SiTe (No. 36) by SCAN+rVV10 → unit cell volume 229.0 Å³, number of atoms in the cell 8
BaCu₃Se₃ (No. 223) by r²SCAN → conventional cell volume 310.8 Å³, number of formula units Z 2, volume per atom 22.20 Å³
Ni₂InSb (No. 51) by r2SCAN+rVV10 → cell volume V (8 atoms) 135.0 Å³, volume per atom 16.88 Å³
Ti₄CO (No. 10) by MACE-MPA-0 (machine-learned potential) → unit cell volume 75.49 Å³, number of atoms in the cell 6, volume per atom 12.58 Å³
KCeCu₂P₂ (No. 164) by r²SCAN → unit cell volume (6 atoms) 126.1 Å³
Hf₂NbC₂N (No. 156) by r2SCAN+rVV10 → unit cell volume (6 atoms) 70.47 Å³
Ac₂S₃ (No. 62) by r²SCAN → cell volume 561.4 Å³, number of atoms in the cell 20
BaSr₃Pd₄Te₄ (No. 5) by MACE-MPA-0 (machine-learned potential) → cell volume V 692.7 Å³, number of formula units Z 2
YCo4Ga (F-43m) by r²SCAN → unit cell volume (Z = 4) 336.0 Å³
Hf2GeN (P63/mmc) by r²SCAN → unit cell volume (8 atoms) 121.4 Å³
RbSnGeSiP₃ (No. 87) by r2SCAN+rVV10 → volume of the unit cell (56 atoms) 1593 Å³
Li₂CrO₃ (No. 36) by r2SCAN+U → cell volume V (Z = 4) 253.7 Å³
FeCo₃AlSi (No. 156) by r²SCAN → unit cell volume 66.18 Å³, number of atoms in the cell 6
B2 TiZn (No. 221) by r²SCAN → unit cell volume 30.42 Å³, number of formula units Z 1
Ag2CuSn (P21/m) by PBEsol → unit-cell volume 133.2 Å³, number of atoms in the cell 8, volume per atom 16.65 Å³
K₂WOF₄ (No. 63) by CHGNet 0.3.0 (machine-learned potential) → unit cell volume 593.5 Å³, number of atoms in the cell 32, volume per atom 18.55 Å³
ThCu₄In (No. 216) by r²SCAN → cell volume 396.5 Å³, number of atoms in the cell 24
InPbSi (P63/mmc) by PET-MAD-S 1.6 (machine-learned potential) → volume of the unit cell 148.1 Å³, number of atoms in the cell 6
YBiS₂Se (No. 10) by rev-vdW-DF2 → cell volume V 269.5 Å³, number of formula units Z 2
Ca₄Mg (No. 12) by r²SCAN → cell volume (10 atoms) 386.8 Å³
BaInGa3 (I-4m2) by MS2 → conventional cell volume 237.7 Å³, number of formula units Z 2
Ba2IrZnSe6 (Fm-3m) by PBEsol → cell volume 996.0 Å³, number of formula units Z 4
NdTeI (No. 166) by PBE → conventional cell volume (hexagonal axes) 801.0 Å³, number of atoms in the cell 18
MoRu2Al (Fm-3m) by PET-MAD-S 1.6 (machine-learned potential) → unit cell volume 226.7 Å³, number of atoms in the cell 16